First-principles data

F7 Ga1 N4 O4 [#1] | the Bethe-Salpeter equation (on r2SCAN's bands) | Eb^BSE (lowest singlet exciton) 3.179 eV | singlet-triplet splitting of the lowest excitons 737.2 meV
alpha-hafnium nitride chloride | the Bethe-Salpeter equation (on r2SCAN's bands) | Eb^BSE (lowest singlet exciton) 0.374 eV | splitting between the lowest singlet and the lowest bright exciton 0.000 meV
LiCAF (LiCaAlF6) [#146] | the Bethe-Salpeter equation (on r2SCAN's bands) | Eb^BSE (lowest singlet exciton) 1.795 eV | splitting between the lowest singlet and the lowest bright exciton 0.000 meV | first bright exciton's total oscillator strength 0.50 per nm³ | first bright exciton's oscillator strength in its most strongly absorbed polarisation 0.8 per nm³ | ΔEST 182.9 meV
H2 O1 Rb2 [#8] | the Bethe-Salpeter equation (on r2SCAN's bands) | Eb^BSE (lowest singlet exciton) 1.239 eV | splitting between the lowest singlet and the lowest bright exciton 0.000 meV | energy of the first non-dark singlet exciton relative to the lowest singlet 0.000 meV | first bright exciton's total oscillator strength 2.07 per nm³ | first bright exciton's oscillator strength in its most strongly absorbed polarisation 6.2 per nm³ | ΔEST 462.4 meV
Ge1 Pd1 S3 [#12] | the Bethe-Salpeter equation (on r2SCAN's bands) | Eb^BSE (lowest singlet exciton) 0.279 eV
lithium nitrate (LiNO3) [#167], gap: G0W0 | the Bethe-Salpeter equation (on r2SCAN's bands) | Eb^BSE (lowest singlet exciton) 4.058 eV | splitting between the lowest singlet and the lowest bright exciton 1684 meV | energy of the first non-dark singlet exciton relative to the lowest singlet 1684 meV | first bright exciton's total oscillator strength 0.23 per nm³ | first bright exciton's oscillator strength in its most strongly absorbed polarisation 0.4 per nm³ | ΔEST 435.4 meV
K1 O6 Sb1 W1 [#2], gap: HSE06 | the Bethe-Salpeter equation (on r2SCAN's bands) | Eb^BSE (lowest singlet exciton) 0.770 eV | splitting between the lowest singlet and the lowest bright exciton 540 meV | first bright exciton's total oscillator strength 0.52 per nm³ | first bright exciton's oscillator strength in its most strongly absorbed polarisation 1.6 per nm³ | ΔEST 260.1 meV
HgHCO3 [P21/c] | the Bethe-Salpeter equation (on r2SCAN's bands) | Eb^BSE (lowest singlet exciton) 0.969 eV | splitting between the lowest singlet and the lowest bright exciton 0.000 meV | energy of the first non-dark singlet exciton relative to the lowest singlet 0.000 meV | first bright exciton's total oscillator strength 6.70 per nm³ | first bright exciton's oscillator strength in its most strongly absorbed polarisation 20.1 per nm³ | ΔEST 746.9 meV
Zn2H3(BF4) [Pmn21] | the Bethe-Salpeter equation (on r2SCAN's bands) | Eb^BSE (lowest singlet exciton) 1.248 eV | splitting between the lowest singlet and the lowest bright exciton 232 meV | energy of the first non-dark singlet exciton relative to the lowest singlet 232 meV | first bright exciton's total oscillator strength 5.92 per nm³ | first bright exciton's oscillator strength in its most strongly absorbed polarisation 17.8 per nm³ | ΔEST 312.6 meV
Ca3 O6 Rh2 [#12] | the Bethe-Salpeter equation (on r2SCAN's bands) | Eb^BSE (lowest singlet exciton) 1.354 eV | ΔEST 436.2 meV
Na2Li4S3 [I4/mmm] | the Bethe-Salpeter equation (on r2SCAN's bands) | Eb^BSE (lowest singlet exciton) 0.515 eV | splitting between the lowest singlet and the lowest bright exciton 0.000 meV | energy of the first non-dark singlet exciton relative to the lowest singlet 0.000 meV | first bright exciton's total oscillator strength 1.40 per nm³ | first bright exciton's oscillator strength in its most strongly absorbed polarisation 2.1 per nm³
HgF·H2O [Cmmm] | the Bethe-Salpeter equation (on r2SCAN's bands) | Eb^BSE (lowest singlet exciton) 1.048 eV | splitting between the lowest singlet and the lowest bright exciton 0.000 meV | energy of the first non-dark singlet exciton relative to the lowest singlet 0.000 meV | first bright exciton's total oscillator strength 4.83 per nm³ | first bright exciton's oscillator strength in its most strongly absorbed polarisation 14.5 per nm³ | ΔEST 695.3 meV
Ba2 O6 Sr1 Te1 [#148] | the Bethe-Salpeter equation (on r2SCAN's bands) | Eb^BSE (lowest singlet exciton) 0.997 eV | splitting between the lowest singlet and the lowest bright exciton 734 meV | first bright exciton's total oscillator strength 0.97 per nm³ | first bright exciton's oscillator strength in its most strongly absorbed polarisation 2.9 per nm³ | ΔEST 257.9 meV
alpha-quartz-type gallium arsenate [#152], gap: G0W0 | the Bethe-Salpeter equation (on r2SCAN's bands) | Eb^BSE (lowest singlet exciton) 0.800 eV | splitting between the lowest singlet and the lowest bright exciton 420 meV | energy of the first non-dark singlet exciton relative to the lowest singlet 0.000 meV | first bright exciton's total oscillator strength 1.14 per nm³ | first bright exciton's oscillator strength in its most strongly absorbed polarisation 3.4 per nm³ | ΔEST 331.0 meV
rubidium hexafluorophosphate (RbPF6) [#186] | the Bethe-Salpeter equation (on r2SCAN's bands) | Eb^BSE (lowest singlet exciton) 2.929 eV | splitting between the lowest singlet and the lowest bright exciton 1243 meV | energy of the first non-dark singlet exciton relative to the lowest singlet 1243 meV | first bright exciton's total oscillator strength 1.78 per nm³ | first bright exciton's oscillator strength in its most strongly absorbed polarisation 5.3 per nm³ | ΔEST 310.3 meV